Simulation summary

Calculations on intermetallic Ca₂Mg₁₇ (space group #166) with r2SCAN yield an Im ε_inter at ħω = 0.5 eV of 118, an Im ε_inter at ħω = 0.75 eV of 62, an Im ε_inter at ħω = 1 eV of 56, an Im ε_inter at ħω = 1.25 eV of 47, an Im ε_inter at ħω = 1.5 eV of 31 and an Im ε_inter at ħω = 2 eV of 14. Calculations on hexagonal gallium telluride with r2SCAN + spin-orbit coupling (remark: The undoped crystal's own electrons and holes change the coefficient by 10 μV/K or more up to 10¹⁸ per cm³ at 600 K and up to 10¹⁹ at 900 K, and the second set's often at heavier doping and lower temperature too. Those values hang on the gap, and on giving electrons and holes the same relaxation time. r2SCAN usually makes a gap too narrow. HSE06 gives these bands a gap of 0.78 eV) yield a Sa (undoped, 300 K) of -435 μV/K, a Sa (undoped, 600 K) of -294 μV/K, a Sa (undoped, 900 K) of -238 μV/K, an undoped thermopower at 300 K with ∇T along c of 370 μV/K, an undoped thermopower at 600 K with ∇T along c of 184 μV/K and an undoped thermopower at 900 K with ∇T along c of 114 μV/K. With r2SCAN, we obtain for the HfGa2-type TiAl₂(114) surface an E_surf of 1.80 J/m^2. Calculations on Nb on the Si site (Nb_Si) in pseudocubic Si₃P₄ (space group #215) with r2SCAN with HSE06 band edges yield a zero-phonon line (ZPL) for electron capture at q = +1 of 0.83 eV, an E_rel (e⁻ capture at q = +1) of 0.43 eV, a mean phonon energy ħω for electron capture at q = +1 of 20 meV, a lower bound on the Huang–Rhys factor S for electron capture in charge state +1 of 21.8, a classical electron capture barrier ΔEb (initial charge +1) of 0.09 eV and an emission peak energy for radiative electron capture in charge state +1 of 0.40 eV. Calculations on intermetallic Nb₆CrRu (space group #139) with r2SCAN yield a Nb 4d projected DOS at the Fermi level (states/eV per Nb atom) of 0.51, a Cr 3d projected DOS at the Fermi level (states/eV per Cr atom) of 0.79 and a Ru 4d projected DOS at the Fermi level (states/eV per Ru atom) of 0.29. Calculations on NaCdPO4 (space group Pnma) (at 300 K) with r2SCAN yield a lattice thermal conductivity (kL) of 2.7 W m⁻¹ K⁻¹, a κL (isotopically pure) of 2.7 W m⁻¹ K⁻¹, a lattice thermal conductivity at a grain size of 100 nm of 2.1 W m⁻¹ K⁻¹, a lattice thermal diffusivity of 1.1 mm²/s, an isochoric volumetric heat capacity of 2.32 MJ/(m³ K) and a heat-capacity-weighted anharmonic linewidth-to-frequency ratio in percent of 3.5. Calculations on NiMn₂Fe₃(PO₄)₆ (space group #1) with r2SCAN+U yield a 45 component of the elastic stiffness tensor in Voigt notation of 5.5 GPa, a 46 component of the elastic stiffness tensor in Voigt notation of -0.2 GPa and a 56 component of the elastic stiffness tensor in Voigt notation of -10.0 GPa. Calculations on C8H6FKO3 (space group P21/c) with r2SCAN+rVV10 yield a n(K 3p) per atom summed over filled states of 6.0, an occupied K 3p band center relative to the valence band maximum of -11.50 eV, a n(H 1s) per atom summed over filled states of 0.7, an occupied H 1s band center relative to the valence band maximum of -5.75 eV, a n(C 2p) per atom summed over filled states of 2.6 and an occupied C 2p band center relative to the valence band maximum of -5.11 eV.